Simulation summary

With GAM, we obtain for Pb$_{2}$CuBa [No. 63] a conventional cell volume of 532.4 Å³ and a number of formula units Z of 4. With r2SCAN meta-GGA, we obtain for Fe$_{4}$Tm$_{3}$Ge$_{4}$ [No. 71] a cell volume of 375.8 Å³ and a number of atoms in the cell of 22. Calculations on La6InSe8 [Fm-3m] with r2SCAN meta-GGA yield a unit cell volume (60 atoms) of 1808 Å³. Calculations on AgSmTe$_{2}$ [No. 166] with DFT (PBEsol) yield a unit-cell volume (hexagonal axes) of 340.7 Å³ and a number of atoms in the cell of 12. Calculations on Mn7Se8 [C2/m] with r2SCAN meta-GGA yield a volume of the unit cell of 607.2 Å³ and a number of formula units Z of 2. Calculations on MnCaF$_{6}$ [No. 12] with r2SCAN meta-GGA yield a volume of the conventional unit cell of 242.4 Å³, a number of atoms in the cell of 16 and a volume per atom of 15.15 Å³. Calculations on Zn$_{4}$Mg$_{4}$Co [No. 174] with DFT (PBEsol) yield a volume of the conventional unit cell (9 atoms) of 146.4 Å³. Calculations on KScH$_{2}$F$_{2}$ [No. 160] with rev-vdW-DF2 yield a volume of the conventional unit cell (hexagonal axes, 18 atoms) of 246.9 Å³ and a volume per atom of 13.72 Å³. Calculations on Hf$_{2}$SiGeO$_{8}$ [No. 119] with HSE06 hybrid DFT yield a unit cell volume (24 atoms) of 265.7 Å³. With DFT (PBEsol), we obtain for WZrC [No. 156] a unit cell volume of 42.33 Å³ and a number of formula units Z of 1. Calculations on cubic perovskite BiBaO$_{3}$ with DFT (PBEsol) yield a unit cell volume (Z = 1) of 82.60 Å³. Calculations on Pd$_{4}$NbMo [No. 47] with PET-OMAD-S (machine-learned potential) yield a unit cell volume (Z = 1) of 89.32 Å³. Calculations on PtAg$_{2}$SrGe [No. 107] with DFT-LDA yield a unit cell volume (Z = 2) of 199.8 Å³ and a volume per atom of 19.98 Å³. Calculations on TaAsS [No. 129] with r2SCAN meta-GGA yield a volume of the unit cell (6 atoms) of 103.7 Å³. Calculations on Al$_{3}$Fe$_{2}$Si$_{3}$ [No. 14] with r2SCAN meta-GGA yield a volume of the unit cell (64 atoms) of 831.4 Å³. Calculations on Cd$_{4}$Mo [No. 229] with DFT-LDA yield a volume of the conventional unit cell of 244.2 Å³, a number of atoms in the cell of 10 and a volume per atom of 24.42 Å³. Calculations on LiHgPO4 [Pnma] with r2SCANh yield a conventional cell volume of 334.3 Å³ and a number of formula units Z of 4. With r2SCAN+D3(BJ), we obtain for MgSn2ZnO4 [Imm2] a unit cell volume of 262.1 Å³ and a number of atoms in the cell of 16. Calculations on V$_{2}$HfN$_{2}$ [No. 71] with r2SCAN meta-GGA yield a conventional cell volume (10 atoms) of 115.1 Å³. With DFT (PBEsol), we obtain for Li$_{8}$O$_{2}$BrCl$_{3}$ [No. 38] a cell volume V of 375.6 Å³ and a number of atoms in the cell of 28. With r2SCAN+D3(BJ), we obtain for CaSbTe$_{2}$F [No. 129] a conventional cell volume of 265.4 Å³ and a number of atoms in the cell of 10. Calculations on BiTlTeSe [No. 12] with DFT (PBE) yield a conventional cell volume (Z = 4) of 532.5 Å³. With DFT-LDA, we obtain for CaF$_{2}$ [No. 225] a unit cell volume of 151.8 Å³ and a number of formula units Z of 4. With DFT (PBEsol), we obtain for Cr2Co5Ni [I4/mmm] (remark: doubtful) a unit cell volume (16 atoms) of 165.9 Å³.